Calculated properties

Compound; Space group; Case; Functional; Result
Sc5IrCu4; P4/mmm; -; r2SCAN; "energy above hull 20 meV/atom; cohesive energy 4.73 eV/atom; states at Fermi level 0.60 per eV per atom; unenhanced Sommerfeld coefficient 14.1 mJ/(mol K²); density 6.61 g/cm³; formation energy with spin-orbit coupling -0.439 eV/atom"
Y2Cr2CSi2; C2/m; -; PBEsol+DMFT; electronic heat capacity coefficient γ 8.834 mJ/(mol K²)
SrMg2Bi2; P-3m1; -; PET-OMAD-S (machine-learned potential); "lowest optical phonon at the zone centre (negative if imaginary) 54.60 cm⁻¹; mean linear thermal expansion coefficient at 300 K 20.05 10⁻⁶/K; thermal expansion coefficient across the c axis at 300 K 11.27 10⁻⁶/K; thermal expansion coefficient along the c axis at 300 K 37.60 10⁻⁶/K; mean Grüneisen parameter at 300 K 1.744; heat capacity at constant pressure at 300 K 123.90 J/(mol K)"
Ti3Al; Pm-3m; at the lattice parameters of Ti3In; PBEsol+DMFT; electronic heat capacity coefficient γ 14.368 mJ/(mol K²)